Simulation summary

Calculations on Hf5Ti2B2 [P21/m] with DFT (r2SCAN) yield a unit cell volume (Z = 4) of 616.7 Å³. Calculations on CaMn2Co5 [R-3m] with DFT (r2SCAN) yield a unit cell volume (hexagonal axes, 24 atoms) of 362.6 Å³. Calculations on KBC7 [P-6m2] with DFT (r2SCAN) yield a unit cell volume of 117.9 Å³ and a number of atoms in the cell of 9. Calculations on Na2LiAsSe4 [I-4, No. 82] with DFT (r2SCAN) yield a unit cell volume (Z = 2) of 412.2 Å³. Calculations on CsAc2PtO5 [P4/mbm, No. 127] with DFT (r2SCAN) yield a unit cell volume of 317.5 Å³, a number of formula units Z of 2 and a volume per atom of 17.64 Å³. With DFT-PBE, we obtain for ordered Hf0.2Zr0.8N [C2/m, No. 12] a unit cell volume (20 atoms) of 240.9 Å³. With r2SCAN+rVV10, we obtain for Br3Cl [Pmmn, No. 59] a unit cell volume (Z = 2) of 235.8 Å³ and a volume per atom of 29.47 Å³. With r2SCAN+rVV10, we obtain for CrSeCl [Pmmn, No. 59] a unit cell volume of 128.3 Å³ and a number of formula units Z of 2. With DFT-PBEsol, we obtain for RhIr3 [Cmmm] a unit cell volume (Z = 2) of 111.2 Å³ and a volume per atom of 13.90 Å³. With DFT (r2SCAN), we obtain for NaRuO3 [P2_1/m, No. 11] a unit cell volume (Z = 2) of 118.0 Å³. With GFN1-xTB (tight binding), we obtain for zinc-blende AlAs [F-43m] a unit cell volume of 173.5 Å³, a number of formula units Z of 4 and a volume per atom of 21.69 Å³. With r2SCAN+D3(BJ), we obtain for BiSbSe2Te [P2_1/m, No. 11] a unit cell volume of 300.6 Å³ and a number of formula units Z of 2. Calculations on BaCaMn2O6 [P31c, No. 159] with r2SCAN+U yield a unit cell volume of 241.6 Å³ and a number of formula units Z of 2. Calculations on Hf2IrPtCu2Al2 [P-4m2] with SG4 yield a unit cell volume (Z = 1) of 121.9 Å³. Calculations on beta-Cu3V2O8 with r2SCAN+U yield a unit cell volume (26 atoms) of 298.2 Å³. Calculations on SrNiAs2 [Cmcm, No. 63] with DFT (r2SCAN) yield a unit cell volume of 319.2 Å³, a number of atoms in the cell of 16 and a volume per atom of 19.95 Å³. With DFT (r2SCAN), we obtain for Mn2Co4GaSn [P4/mmm, No. 123] a unit cell volume (Z = 1) of 98.64 Å³. With PBEsol+D3(BJ), we obtain for wurtzite GaSb [P6_3mc, No. 186] a unit cell volume of 112.4 Å³ and a number of atoms in the cell of 4. Calculations on CuGaAlF7 [P-1, No. 2] with r2SCAN+D4 yield a unit cell volume (Z = 2) of 239.2 Å³. With MACE-MPA-0 (machine-learned potential), we obtain for LiVTiSe4 [Cm, No. 8] a unit cell volume of 287.7 Å³, a number of atoms in the cell of 14 and a volume per atom of 20.55 Å³. Calculations on In2AlBAs4 [Amm2] with DFT (r2SCAN) yield a unit cell volume (Z = 2) of 368.0 Å³. With DFT-PBE, we obtain for SrHfSb2S2 [P4mm, No. 99] a unit cell volume of 148.3 Å³ and a number of atoms in the cell of 6. Calculations on YZnPSe [P63mc] with r2SCAN+rVV10 yield a unit cell volume (Z = 2) of 179.8 Å³. With WC, we obtain for Ru2NiCuAl2 [P4mm, No. 99] a unit cell volume (12 atoms) of 151.3 Å³ and a volume per atom of 12.61 Å³.